Calculated properties

Q: What does HSE06, with r2SCAN's spin-orbit correction give for Sr<sub>3</sub>Ga<sub>2</sub>As<sub>4</sub> (C2/c)?
A: The calculated energy gap of the photodiode's absorbing layer is 1.33 eV.